Computed values

| formula | space group | method | remark | result |
|---|---|---|---|---|
| orthorhombic BaYCuTeSe2 | Cmcm | r²SCAN + SOC | The undoped crystal's own electrons and holes change the coefficient by 10 μV/K or more up to 10¹⁸ per cm³ at 900 K, and the second set's often at heavier doping and lower temperature too. Those values hang on the gap, and on giving electrons and holes the same relaxation time. r2SCAN usually makes a gap too narrow. HSE06 gives these bands a gap of 1.32 eV | undoped conductivity over relaxation time (a, 600 K) 0.0011 ×10¹⁸ per Ω m s; undoped conductivity over relaxation time (a, 900 K) 0.038 ×10¹⁸ per Ω m s; undoped conductivity over relaxation time (b, 600 K) 0.00021 ×10¹⁸ per Ω m s; undoped conductivity over relaxation time (b, 900 K) 0.0072 ×10¹⁸ per Ω m s; undoped conductivity over relaxation time (c, 600 K) 0.00049 ×10¹⁸ per Ω m s; undoped conductivity over relaxation time (c, 900 K) 0.017 ×10¹⁸ per Ω m s |
| orthorhombic Ag2TeS | Cmc2_1 | HSE06 + SOC | - | undoped conductivity over relaxation time (a, 300 K) 7.6 ×10¹⁸ per Ω m s; undoped conductivity over relaxation time (a, 600 K) 11 ×10¹⁸ per Ω m s; undoped conductivity over relaxation time (a, 900 K) 15 ×10¹⁸ per Ω m s; undoped conductivity over relaxation time (b, 300 K) 8.3 ×10¹⁸ per Ω m s; undoped conductivity over relaxation time (b, 600 K) 10 ×10¹⁸ per Ω m s; undoped conductivity over relaxation time (b, 900 K) 14 ×10¹⁸ per Ω m s |
| hexagonal MoSeS | P-6m2 | HSE06 + SOC | - | undoped conductivity over relaxation time (a, 600 K) 0.0011 ×10¹⁸ per Ω m s; undoped conductivity over relaxation time (a, 900 K) 0.042 ×10¹⁸ per Ω m s; undoped conductivity over relaxation time (c, 600 K) 0.00012 ×10¹⁸ per Ω m s; undoped conductivity over relaxation time (c, 900 K) 0.0045 ×10¹⁸ per Ω m s |
| tetragonal Zn2SnGeP4 | I-4 | r²SCAN + SOC | - | undoped conductivity over relaxation time (900 K) 0.0023 ×10¹⁸ per Ω m s |
| Ba3Sc2S6 | I4/mmm | r²SCAN + SOC | - | undoped conductivity over relaxation time (a, 900 K) 0.0022 ×10¹⁸ per Ω m s; undoped conductivity over relaxation time (c, 900 K) 7.1e-06 ×10¹⁸ per Ω m s |
| trigonal AlSiTe3 | P-31m | r²SCAN + SOC | The undoped crystal's own electrons and holes change the coefficient by 10 μV/K or more up to 10¹⁸ per cm³ at 900 K, and the second set's often at heavier doping and lower temperature too. Those values hang on the gap, and on giving electrons and holes the same relaxation time. r2SCAN usually makes a gap too narrow. HSE06 gives these bands a gap of 1.47 eV | undoped conductivity over relaxation time (a, 600 K) 6.3e-05 ×10¹⁸ per Ω m s; undoped conductivity over relaxation time (a, 900 K) 0.0073 ×10¹⁸ per Ω m s; undoped conductivity over relaxation time (c, 600 K) 3e-05 ×10¹⁸ per Ω m s; undoped conductivity over relaxation time (c, 900 K) 0.0039 ×10¹⁸ per Ω m s |
| monoclinic AgGe2As3 | Cc | r²SCAN + SOC | The undoped crystal's own electrons and holes change the coefficient by 10 μV/K or more up to 10²⁰ per cm³ at 300 K, up to 10²⁰ at 600 K and up to 10²¹ at 900 K, and the second set's often at heavier doping and lower temperature too. Those values, of which some even have their sign reversed, hang on the overlap, and on giving electrons and holes the same relaxation time. r2SCAN can close a real gap. HSE06 gives these bands no gap | undoped conductivity over relaxation time (third, 300 K) 14 ×10¹⁸ per Ω m s; undoped conductivity over relaxation time (third, 600 K) 15 ×10¹⁸ per Ω m s; undoped conductivity over relaxation time (third, 900 K) 16 ×10¹⁸ per Ω m s |
| Hf2Pt2InSb | I-42d | HSE06 + SOC | - | undoped conductivity over relaxation time (a, 600 K) 0.00020 ×10¹⁸ per Ω m s; undoped conductivity over relaxation time (a, 900 K) 0.013 ×10¹⁸ per Ω m s; undoped conductivity over relaxation time (c, 600 K) 0.00020 ×10¹⁸ per Ω m s; undoped conductivity over relaxation time (c, 900 K) 0.013 ×10¹⁸ per Ω m s |
| monoclinic RbAuBr3 | C2/m | r²SCAN + SOC | The undoped crystal's own electrons and holes change the coefficient by 10 μV/K or more up to 10¹⁹ per cm³ at 600 K and up to 10²⁰ at 900 K, and the second set's often at heavier doping and lower temperature too. Those values, of which some even have their sign reversed, hang on the gap, and on giving electrons and holes the same relaxation time. r2SCAN usually makes a gap too narrow. HSE06 gives these bands a gap of 0.76 eV | undoped conductivity over relaxation time (300 K) 0.0025 ×10¹⁸ per Ω m s; undoped conductivity over relaxation time (600 K) 0.28 ×10¹⁸ per Ω m s; undoped conductivity over relaxation time (900 K) 1.6 ×10¹⁸ per Ω m s |
| hexagonal CaGa2As2 | P6_3/mmc | HSE06 + SOC | - | undoped conductivity over relaxation time (300 K) 0.00017 ×10¹⁸ per Ω m s; undoped conductivity over relaxation time (600 K) 0.042 ×10¹⁸ per Ω m s; undoped conductivity over relaxation time (900 K) 0.35 ×10¹⁸ per Ω m s |
| AlB2-type ZrB2 | P6/mmm | HSE06 + SOC | - | undoped conductivity over relaxation time (300 K) 470 ×10¹⁸ per Ω m s; undoped conductivity over relaxation time (600 K) 470 ×10¹⁸ per Ω m s; undoped conductivity over relaxation time (900 K) 470 ×10¹⁸ per Ω m s |
| BiScSe3 | P21/m | HSE06 + SOC | - | undoped conductivity over relaxation time (600 K) 0.0015 ×10¹⁸ per Ω m s; undoped conductivity over relaxation time (900 K) 0.037 ×10¹⁸ per Ω m s |
| CsSb2S4 | P-1 | r²SCAN + SOC | - | undoped conductivity over relaxation time (best conducting, 900 K) 0.0019 ×10¹⁸ per Ω m s; undoped conductivity over relaxation time (second, 900 K) 0.00060 ×10¹⁸ per Ω m s; undoped conductivity over relaxation time (third, 900 K) 0.00032 ×10¹⁸ per Ω m s |
| orthorhombic CuMg14AlO16 | Pmmm | r²SCAN + SOC | The undoped crystal's own electrons and holes change the coefficient by 10 μV/K or more up to 10¹⁸ per cm³ at 900 K, and the second set's often at heavier doping and lower temperature too. Those values hang on the gap, and on giving electrons and holes the same relaxation time. r2SCAN usually makes a gap too narrow. HSE06 gives these bands a gap of 2.64 eV | undoped conductivity over relaxation time (a, 900 K) 0.0065 ×10¹⁸ per Ω m s; undoped conductivity over relaxation time (b, 900 K) 0.0049 ×10¹⁸ per Ω m s; undoped conductivity over relaxation time (c, 900 K) 0.0046 ×10¹⁸ per Ω m s |
| rhombohedral ScAl2CON | R-3m | HSE06 + SOC | - | undoped conductivity over relaxation time (a, 600 K) 0.00052 ×10¹⁸ per Ω m s; undoped conductivity over relaxation time (a, 900 K) 0.027 ×10¹⁸ per Ω m s |
| monoclinic IrBiAs | P2_1/c | HSE06 + SOC | - | undoped conductivity over relaxation time (best conducting, 300 K) 0.0048 ×10¹⁸ per Ω m s; undoped conductivity over relaxation time (best conducting, 600 K) 0.34 ×10¹⁸ per Ω m s; undoped conductivity over relaxation time (best conducting, 900 K) 1.8 ×10¹⁸ per Ω m s; undoped conductivity over relaxation time (second, 300 K) 0.0033 ×10¹⁸ per Ω m s; undoped conductivity over relaxation time (second, 600 K) 0.28 ×10¹⁸ per Ω m s; undoped conductivity over relaxation time (second, 900 K) 1.6 ×10¹⁸ per Ω m s |
| hexagonal YZnSn | P6_3/mmc | HSE06 + SOC | - | undoped conductivity over relaxation time (a, 300 K) 130 ×10¹⁸ per Ω m s; undoped conductivity over relaxation time (a, 600 K) 130 ×10¹⁸ per Ω m s; undoped conductivity over relaxation time (a, 900 K) 140 ×10¹⁸ per Ω m s; undoped conductivity over relaxation time (c, 300 K) 70 ×10¹⁸ per Ω m s; undoped conductivity over relaxation time (c, 600 K) 70 ×10¹⁸ per Ω m s; undoped conductivity over relaxation time (c, 900 K) 71 ×10¹⁸ per Ω m s |
| CuScZrSe4 | Imma | HSE06 + SOC | - | undoped conductivity over relaxation time (300 K) 0.0024 ×10¹⁸ per Ω m s; undoped conductivity over relaxation time (600 K) 0.13 ×10¹⁸ per Ω m s; undoped conductivity over relaxation time (900 K) 0.64 ×10¹⁸ per Ω m s |
| tetragonal SmSF | P4/nmm | r²SCAN + SOC | - | undoped conductivity over relaxation time (900 K) 0.00038 ×10¹⁸ per Ω m s |
| α-GaGeTe | - | r²SCAN + SOC | The undoped crystal's own electrons and holes change the coefficient by 10 μV/K or more up to 10¹⁸ per cm³ at 600 K and up to 10¹⁹ at 900 K, and the second set's often at heavier doping and lower temperature too. Those values, of which some even have their sign reversed, hang on the gap, and on giving electrons and holes the same relaxation time. r2SCAN usually makes a gap too narrow. HSE06 gives these bands a gap of 0.80 eV | undoped conductivity over relaxation time (a, 300 K) 0.00012 ×10¹⁸ per Ω m s; undoped conductivity over relaxation time (a, 600 K) 0.041 ×10¹⁸ per Ω m s; undoped conductivity over relaxation time (a, 900 K) 0.37 ×10¹⁸ per Ω m s; undoped conductivity over relaxation time (c, 300 K) 0.00027 ×10¹⁸ per Ω m s; undoped conductivity over relaxation time (c, 600 K) 0.083 ×10¹⁸ per Ω m s; undoped conductivity over relaxation time (c, 900 K) 0.68 ×10¹⁸ per Ω m s |
| monoclinic Cu2CdSnTe3Se | Cm | r²SCAN + SOC | The undoped crystal's own electrons and holes change the coefficient by 10 μV/K or more up to 10¹⁹ per cm³ at 300 K, up to 10²⁰ at 600 K and up to 10²⁰ at 900 K, and the second set's often at heavier doping and lower temperature too. Those values, of which some even have their sign reversed, hang on the gap, and on giving electrons and holes the same relaxation time. r2SCAN usually makes a gap too narrow. HSE06 gives these bands a gap of 0.51 eV | undoped conductivity over relaxation time (best conducting, 300 K) 0.61 ×10¹⁸ per Ω m s; undoped conductivity over relaxation time (best conducting, 600 K) 2.2 ×10¹⁸ per Ω m s; undoped conductivity over relaxation time (best conducting, 900 K) 4.6 ×10¹⁸ per Ω m s; undoped conductivity over relaxation time (second, 300 K) 0.49 ×10¹⁸ per Ω m s; undoped conductivity over relaxation time (second, 600 K) 1.8 ×10¹⁸ per Ω m s; undoped conductivity over relaxation time (second, 900 K) 3.7 ×10¹⁸ per Ω m s |
| hexagonal PrAuSn | P6_3mc | HSE | - | undoped conductivity over relaxation time (300 K) 41 ×10¹⁸ per Ω m s; undoped conductivity over relaxation time (600 K) 45 ×10¹⁸ per Ω m s; undoped conductivity over relaxation time (900 K) 50 ×10¹⁸ per Ω m s |
| orthorhombic Hg3CdTe4 | Pmn2_1 | r²SCAN + SOC | The undoped crystal's own electrons and holes change the coefficient by 10 μV/K or more up to 10¹⁹ per cm³ at 300 K, up to 10¹⁹ at 600 K and up to 10²⁰ at 900 K, and the second set's often at heavier doping and lower temperature too. Those values, of which some even have their sign reversed, hang on the gap, and on giving electrons and holes the same relaxation time. r2SCAN can close a real gap | undoped conductivity over relaxation time (c, 300 K) 0.42 ×10¹⁸ per Ω m s; undoped conductivity over relaxation time (c, 600 K) 1.3 ×10¹⁸ per Ω m s; undoped conductivity over relaxation time (c, 900 K) 2.5 ×10¹⁸ per Ω m s |
| CaYCuTe2Se | Cmcm | HSE06 + SOC | - | undoped conductivity over relaxation time (600 K) 0.00017 ×10¹⁸ per Ω m s; undoped conductivity over relaxation time (900 K) 0.0082 ×10¹⁸ per Ω m s |